Crystal & Space group & Theory & Result \\
\hline
monoclinic Pt$_2$Rh$_6$W & C2/m & r²SCAN & energy above hull (E$_{hull}$) 29 meV per atom; crystal binding energy relative to isolated atoms 5.94 eV per atom; Fermi-level density of states 0.97 per eV per atom; unrenormalized Sommerfeld coefficient γ$_0$ 20.52 mJ/(mol K²); crystal density 15.45 g/cc; ΔE$_f$ with SOC -0.158 eV per atom \\
tetragonal Ba$_2$LaPt$_4$Sn$_3$ & P$\bar{4}$m2 & r²SCAN & energy above hull (E$_{hull}$) 77 meV per atom; crystal binding energy relative to isolated atoms 4.98 eV per atom; Fermi-level density of states 0.49 per eV per atom; unrenormalized Sommerfeld coefficient γ$_0$ 11.7 mJ/(mol K²); crystal density 10.04 g/cc; ΔE$_f$ with SOC -0.893 eV per atom \\
orthorhombic CuGe$_2$Rh & Pmc2$_1$ & r²SCAN & energy above hull (E$_{hull}$) 54 meV per atom; crystal binding energy relative to isolated atoms 4.50 eV per atom; Fermi-level density of states 0.28 per eV per atom; unrenormalized Sommerfeld coefficient γ$_0$ 2.68 mJ/(mol K²); crystal density 8.66 g/cc \\
hexagonal In$_6$PdSb$_2$ & P$\bar{6}$2m & r²SCAN+rVV10 & energy above hull (E$_{hull}$) 123 meV per atom; crystal binding energy relative to isolated atoms 3.02 eV per atom; Fermi-level density of states 0.36 per eV per atom; unrenormalized Sommerfeld coefficient γ$_0$ 7.56 mJ/(mol K²); crystal density 7.66 g/cc; ΔE$_f$ with SOC -0.135 eV per atom \\
Hg3CdTe4 & P-43m & r²SCAN+rVV10 & energy above hull (E$_{hull}$) 4 meV per atom; crystal binding energy relative to isolated atoms 1.94 eV per atom; Fermi-level density of states 0.002 per eV per atom; unrenormalized Sommerfeld coefficient γ$_0$ 0.040 mJ/(mol K²); crystal density 7.32 g/cc; ΔE$_f$ with SOC -0.258 eV per atom \\
rhombohedral Ag$_3$Cr$_8$Se$_{16}$Zn & R3m & r²SCAN & energy above hull (E$_{hull}$) 2 meV per atom; crystal binding energy relative to isolated atoms 3.50 eV per atom; Fermi-level density of states 0.35 per eV per atom; unrenormalized Sommerfeld coefficient γ$_0$ 23.2 mJ/(mol K²); crystal density 5.70 g/cc \\
tetragonal ordered SrIn$_{1.5}$Ga$_{2.5}$ & P$\bar{4}$m2 & r²SCAN & energy above hull (E$_{hull}$) 38 meV per atom; crystal binding energy relative to isolated atoms 2.91 eV per atom; Fermi-level density of states 0.22 per eV per atom; unrenormalized Sommerfeld coefficient γ$_0$ 2.55 mJ/(mol K²); crystal density 5.97 g/cc \\
tetragonal AuPdPtSn & I$\bar{4}$m2 & r²SCAN & energy above hull (E$_{hull}$) 99 meV per atom; crystal binding energy relative to isolated atoms 4.41 eV per atom; Fermi-level density of states 0.52 per eV per atom; unrenormalized Sommerfeld coefficient γ$_0$ 4.92 mJ/(mol K²); crystal density 15.15 g/cc; ΔE$_f$ with SOC -0.279 eV per atom \\